DFT results

crystal, symmetry, functional, remark, result
ZrS3, "P21/m, monoclinic", revPBE, -, unit cell volume (Z = 2) 221.7 Å³
Na2Al3Ti2O9, "Cm, monoclinic", r²SCAN, -, unit-cell volume 377.0 Å³; number of atoms in the cell 32
white tin (Sn), -, GGA-PBEsol, -, unit cell volume (4 atoms) 107.5 Å³
ZrHfCN, "Cm, monoclinic", GGA-PBE, -, unit-cell volume 197.7 Å³; number of atoms in the cell 16
NiCuAl2, "Fm-3m, cubic", r²SCAN, -, unit-cell volume (Z = 4) 196.0 Å³
Nb2Cr2CN2, Imm2, r²SCAN, -, unit cell volume (14 atoms) 155.4 Å³
EuZnGeS4, "Fddd, orthorhombic", HSE06+D3, -, volume of the conventional unit cell 4941 Å³; number of formula units Z 32
BaCuTeF, "P4/nmm, tetragonal", GGA-PBEsol, -, volume of the conventional unit cell (8 atoms) 176.2 Å³
PtSi2, "Pnnm, orthorhombic", r²SCAN, -, volume of the unit cell 95.94 Å³; number of atoms in the cell 6; volume per atom 15.99 Å³
Cu2ZrS3, C2/m, r2SCAN+D3(BJ), -, conventional cell volume (24 atoms) 438.1 Å³
Sb2Al3PAs4, "Imm2, orthorhombic", GGA-PBEsol, -, unit cell volume 520.7 Å³; number of atoms in the cell 20
Ba2IrAu, Fm-3m, GGA-PBE, -, unit cell volume 464.8 Å³; number of formula units Z 4
KSn3Br7, "C2/m, monoclinic", r2SCAN+rVV10, -, volume of the unit cell 704.9 Å³; number of atoms in the cell 22
SiO2, C2/c, rigid-ion Morse (force field), doubtful: it relaxed to a cell whose proportions differ from the given one's by over 8%, cell volume V 318.5 Å³; number of atoms in the cell 24
C3S2, "Cmce, orthorhombic", HSE06+D3, -, conventional cell volume (20 atoms) 468.1 Å³
CaHfAg2Sn4, P4/mmm, GGA-PBEsol, -, unit-cell volume 175.1 Å³; number of formula units Z 1
AuMgBi, "R-3m, rhombohedral", GGA-PBEsol, -, unit cell volume (hexagonal axes) 441.3 Å³; number of atoms in the cell 18
In2SeS, "P2/m, monoclinic", MACE-MPA-0+D3(BJ) (machine-learned potential), -, unit-cell volume 197.0 Å³; number of atoms in the cell 8
Ge2Si, "P3m1, trigonal", PET-MAD-S 1.6 (machine-learned potential), -, unit cell volume (12 atoms) 262.6 Å³
Pb4SnSe5, "I4/mmm, tetragonal", PET-OMAD-S (machine-learned potential), -, unit cell volume (Z = 2) 560.8 Å³
YInN2, P4/mmm, MACE-MPA-0 (machine-learned potential), -, cell volume 56.01 Å³; number of atoms in the cell 4
C, "R-3m, rhombohedral", rev-vdW-DF2, -, "volume of the conventional unit cell (hexagonal axes, 12 atoms) 106.5 Å³"
Mg2RuH6, "Fm-3m, cubic", DFT-LDA, -, cell volume V (36 atoms) 276.6 Å³
Hg12Cd11NiO24, C2/m, r²SCAN, -, cell volume (Z = 2) 1531 Å³
Fe5Te4, "I4/m, tetragonal", GGA-PBEsol, -, cell volume 326.0 Å³; number of atoms in the cell 18
Cs2InBiI6, "R-3, rhombohedral", MACE-MPA-0 (machine-learned potential), -, volume of the unit cell (hexagonal axes) 1561 Å³; number of atoms in the cell 30
Y4MgS7, "Cm, monoclinic", r²SCAN, -, cell volume (Z = 2) 530.6 Å³; volume per atom 22.11 Å³
W4As3S8, "P-3, trigonal", vdW-DF-cx, -, unit-cell volume 600.3 Å³; number of atoms in the cell 30; volume per atom 20.01 Å³
NiSi2, "Cmce, orthorhombic", r2SCAN+SOC, -, unit cell volume 303.1 Å³; number of formula units Z 8
LaScSbTe, "R3m, rhombohedral", GGA-PBEsol, -, "conventional cell volume (hexagonal axes, Z = 3) 343.2 Å³; volume per atom 28.60 Å³"
HfZrSi2, "Pmc21, orthorhombic", GGA-PBEsol, -, volume of the unit cell 135.9 Å³; number of formula units Z 2
Ba3ThSe7, Imm2, revTPSS, -, unit cell volume (22 atoms) 696.3 Å³